DFT results

According to PBEsol+DMFT, sanguite (potassium trichloridocuprate(II)) (remark: not the ground state) has a maximum PM-phase persistent d-shell moment of 0.084 μB and a largest instantaneous d-shell moment m$_{inst}$ of 0.486 μB. At the r2SCAN meta-GGA level, Pr$_5$GeSi$_2$ (space group I4/mcm) shows a formation energy from the elements of -0.71 eV atom⁻¹. At the MACE-MPA-0 (machine-learned potential) level, Cd2Zn2S3Te (space group R3m) (remark: without LO-TO splitting) shows a highest phonon wavenumber at q = 0 (without LO–TO splitting) of 298 1/cm. At the r²SCAN+rVV10 with HSE06 band edges level, P-3m1 Ge2As2Te5(0001) on R-3m NiCl2(0001) shows a valence band offset ΔE$_v$ (positive if lower in NiCl$_2$) of 2.74 eV and a conduction band offset ΔE$_c$ (positive if lower in NiCl$_2$) of -1.04 eV. According to r2SCAN meta-GGA, RbErBeF6 (space group P21/m) has a m$_e$* of 0.60 m_e. At the r²SCAN+rVV10 level, the CuAl(11$\bar{2}$) (C2/m)/tungsten disulfide (0001) (P6$_3$/mmc) interface (remark: this method failed a lab check: work of separation) shows a work of separation of 0.57 J/m². At the r²SCAN+rVV10 level, a (01$\bar{1}$3)-oriented Ca$_4$Zn$_2$As$_2$Te$_3$ surface (space group P$\bar{3}$m1) shows a surface energy γ of 0.46 J/m². At the r2SCAN meta-GGA level, Mn$_2$WAl (space group Fm$\bar{3}$m) shows a formation energy from the elements of -0.08 eV atom⁻¹. At the r2SCAN meta-GGA level, Ti3Co2Au3 (space group P-62m) (at 4 GPa) shows an electronic DOS in a window of about ±0.2 eV centered on the Fermi energy of 0.684 states/eV per atom. At the r2SCAN meta-GGA level, Cu$_7$P$_{12}$S$_9$Br$_7$ (space group P6$_3$mc) shows an average atomic basin volume of copper from Bader analysis of 14.6 Å^3, an average atomic basin volume of phosphorus from Bader analysis of 17.5 Å^3, an average atomic basin volume of sulfur from Bader analysis of 28.2 Å^3 and an average atomic basin volume of bromine from Bader analysis of 33.1 Å^3. At the r²SCAN+U and HSE06 level, Y$_2$CrVO$_8$ (space group F222) shows a highest longitudinal-optic (LO) polar mode frequency of 963 1/cm. According to r2SCAN meta-GGA, TiTaC (space group P3m1) has a density of electronic states at ε$_F$ of 0.65 per eV per atom. According to r2SCAN meta-GGA, YAl (space group Cmcm) has an average second-order on-site IFC of Y atoms of 79 N/m and an average second-order on-site IFC of Al atoms of 95 N/m. According to r2SCAN meta-GGA, a (1 0 0)-oriented CaPdMnGe$_2$ surface (space group I$\bar{4}$m2) (8.3 Å thick) has a surface energy γ of 1.24 J/m². At the r2SCAN meta-GGA level, a (7 1 $\bar{1}$)-oriented NaSrNi$_2$Ti$_8$N$_{12}$ surface (space group C2/m) shows a surface energy γ of 1.03 J/m². At the r²SCAN+U level, Li$_3$MnAsO$_6$ (space group C2) shows a 2p orbital population per O atom (occupied states) of 5.0 and a DOS-weighted average of E − E$_{VBM}$ over occupied O 2p states of -2.27 eV. According to r2SCAN meta-GGA, EuOF (space group R-3m) has a closest Eu–O contact distance of 2.31 Å and a closest Eu–F contact distance of 2.47 Å. According to r2SCAN meta-GGA, CaNi (space group Pnma) has a wavelength of the dip in reflectivity of 620 nm and a dip reflectivity R$_{dip}$ of 48 %. According to r²SCAN + SOC, positive charge carriers (holes) in CaSc$_2$TiO$_6$ (space group R3) has a Seebeck coefficient (1e+18 cm⁻³ doping, 300 K) of 740 μV K⁻¹, a Seebeck coefficient (1e+19 cm⁻³ doping, 300 K) of 542 μV K⁻¹, a Seebeck coefficient (1e+20 cm⁻³ doping, 300 K) of 346 μV K⁻¹ and a Seebeck coefficient (1e+21 cm⁻³ doping, 300 K) of 162 μV K⁻¹. According to r²SCAN+rVV10, Rb$_3$NpSn$_2$Te$_6$ (space group C2/m) has a magnitude of the spin contribution to the neptunium magnetic moment in the presence of SOC of 3.13 μB. At the r2SCAN meta-GGA level, CaYPt2P2 (space group P-3m1) shows a DOS(E$_F$) (with SOC) of 0.20 per eV per atom and a cohesive energy with SOC of 5.26 eV atom⁻¹. At the r²SCAN+rVV10 level, CsAgCu2I4 (space group I222) shows an average volume per atom of 37.4 Å³ per atom. At the r2SCAN meta-GGA level, CaRuRhGe2 (space group I-4m2) shows a formation energy from the elements of -0.73 eV atom⁻¹. At the r2SCAN meta-GGA level, a (0001)-oriented CaPt$_3$O$_7$ surface (space group R$\bar{3}$) shows a surface ionization energy of 6.40 eV.